| compound | symmetry | case | method | result |
|---|---|---|---|---|
| orthorhombic Sn2Mg2S3Se | Pmm2, no. 25 | - | DFT-r2SCAN | softest optical mode frequency at q = 0 (negative if unstable) -90.31 cm⁻¹ |
| Se65.2As25Te9.8 glass | - | - | a learned potential | density 4.414 g/cm^3; atomic number density 32.146 atoms/nm³; mean coordination number (MCN) 2.264 |
| triclinic Mn2V3W(PO4)6 | P1, no. 1 | - | r2SCAN+U | atomic volume 12.5 A^3/atom |
| orthorhombic Cu4Te5Se | Pmmn, no. 59 | - | DFT-r2SCAN | number of electrons in occupied 3d states per Cu atom 9.7; band center ε_3d − EF of occupied Cu states -2.87 eV; number of electrons in occupied 5s states per Te atom 1.9; band center ε_5s − EF of occupied Te states -11.51 eV; number of electrons in occupied 5p states per Te atom 4.3; band center ε_5p − EF of occupied Te states -3.22 eV |
| rhombohedral BaGa2Br6 | R3, no. 146 | - | r2SCAN+rVV10 | effective mass of conduction electrons within the a–b plane 1.0 m₀; me* along c 3.1 m₀ |
| rhombohedral SrAl2Sb2 | R-3m, no. 166 | - | r2SCAN+rVV10 | mean on-site interatomic force constant (IFC) for Sr 62 N/m; mean on-site interatomic force constant (IFC) for Al 114 N/m; mean on-site interatomic force constant (IFC) for Sb 112 N/m |
| P-42_1c Pd4S (001) grown on Fm-3m ScS (100) | - | - | r2SCAN+rVV10 | separation work 2.81 J m-2; shortest interfacial contact distance 2.37 Å; work function of Pd4S minus that of ScS 2.03 eV |
| GeS on PtSSe | - | - | r2SCAN+rVV10 | interlayer binding energy 17.8 meV/Å²; vdW gap width 3.27 Å; interface dipole (ID) -0.0542 eV |
| tetragonal ZnIn2SnP4 | I-42m, no. 121 | Fe_Sn defect | r2SCAN with HSE06 band edges | ZPL (e⁻ capture at q = 0) 1.17 eV; Franck-Condon shift dFC for capture of an electron by a center of charge 0 0.11 eV; PL peak position for radiative electron capture by the 0 charge state 1.06 eV; emission bandwidth at 300 K for electron capture by a center of charge 0 0.18 eV |
| ZnInGaSeS3 | P1 | - | DFT-r2SCAN | isochoric specific heat capacity (298 K) 0.375 J g⁻¹ K⁻¹ |
| monoclinic Cs2H6TeO6Cl2 | P2_1/c, no. 14 | - | r2SCAN + spin-orbit coupling | spin-orbit-induced spin splitting in the valence band 0.00 meV; spin-splitting coefficient αVB 0.00 eV Å; conduction-band spin splitting 0.00 meV; conduction-band spin-splitting coefficient α 0.00 eV Å |
| Ra2ZnPuO6 | Fm-3m | - | DFT-r2SCAN | magnetization M 0.00 Bohr magnetons per atom |
| orthorhombic VCr2Mn | Immm, no. 71 | - | DFT-r2SCAN | R at λ = 450 nm 53 %; R at λ = 550 nm 54 %; R at λ = 633 nm 55 %; R at λ = 650 nm 55 % |
| rhombohedral Sr3ZnPtO6 | R-3c, no. 167 | Co_Zn defect | r2SCAN with HSE06 band edges | ZPL (e⁻ capture at q = +1) 3.42 eV; Franck-Condon shift dFC for capture of an electron by a center of charge +1 0.70 eV; mean energy of the phonons coupled to electron capture by a center of charge +1 53 meV; lower bound on the HR factor for electron capture at charge +1 13.1; PL peak position for radiative electron capture by the +1 charge state 2.73 eV |
| orthorhombic BaAsF | Cmcm, no. 63 | - | HSE06 + spin-orbit coupling | intrinsic Scc(300 K) -1 μV/K; intrinsic Scc(600 K) 1 μV/K; intrinsic Scc(900 K) 1 μV/K |
| rhombohedral La2Pd2Se | R-3m, no. 166 | - | r2SCAN+rVV10 | K0 76 GPa |